Computed values

According to r2SCAN+SOC, holes in kermesite (Sb$_{2}$OS$_{2}$) has a Seebeck coefficient at 300 K (doping 1e+18 per cm³) of 566 μV/K, a Seebeck coefficient at 300 K (doping 1e+19 per cm³) of 368 μV/K, a Seebeck coefficient at 300 K (doping 1e+20 per cm³) of 175 μV/K and a Seebeck coefficient at 300 K (doping 1e+21 per cm³) of 28 μV/K.

At the GGA-PBEsol level, BiMg$_{2}$VO$_{6}$ (Pnma) shows a formation energy of -2.33 eV per atom.

According to r2SCAN+rVV10, rhombohedral Bi$_{2}$Te$_{3}$(0001) on a hexagonal MoSe$_{2}$(0001) substrate has a work of separation of 0.266 J/m², a shortest distance across of 3.67 Å and an interface dipole of -0.0285 eV.

At the a dielectric-dependent hybrid+SOC level, the CaTiO3/BiGa0.5Al0.5O3 heterojunction, strained to SrTiO3 (001) shows a hole barrier from the first layer into the second of -0.767 eV, a computed first layer's gap of 3.834 eV and a computed second layer's gap of 2.833 eV.

According to r²SCAN, LiZnN (F$\bar{4}$3m) has a largest Pockels coefficient of 5.79 pm/V, a largest n3r of 94.6 pm/V, a largest n3r over the permittivity along the field of 6.49 pm/V and a refractive index of 2.537.

At the r2SCAN+rVV10 level, Ba$_{2}$CuGa (R3m) shows a shear modulus of 5.3 GPa, a Young's modulus of 14.2 GPa, a Poisson ratio of 0.34, a density of 4.47 g/cm³, a hydrostatic bulk modulus of 14.2 GPa and a universal anisotropy index of 3.6.

According to r2SCAN+rVV10, rock salt NdSe has a density of 7.06 g/cm³, an energy above competing phases of -71 meV/atom and a states at Fermi level of 0.48 per eV per atom.

At the r²SCAN level, KYP$_{2}$O$_{6}$ (C2/c) shows an energy above hull of 103 meV/atom, a cohesive energy of 5.64 eV/atom and a density of 2.78 g/cm³.